[HSE06 + SOC] In0.75Al0.1875Ga0.0625As/In0.25Al0.75As0.25Sb0.75, pseudomorphic on In0.875Al0.125As(001): electron barrier from the first layer into the second = 1.11 eV, hole barrier from the first layer into the second = -0.358 eV, theoretical first layer's gap = 0.651 eV, theoretical second layer's gap = 1.40 eV
[r²SCAN+U] BaNiCo2F8 in P-1, #2: electrons per atom (filled shells, Ba 5p) = 5.9, band centre from the valence band top (filled shells, Ba 5p) = -10.43 eV, electrons per atom (filled shells, Ni 3d) = 8.1, band centre from the valence band top (filled shells, Ni 3d) = -2.42 eV, electrons per atom (filled shells, Co 3d) = 7.1, band centre from the valence band top (filled shells, Co 3d) = -2.26 eV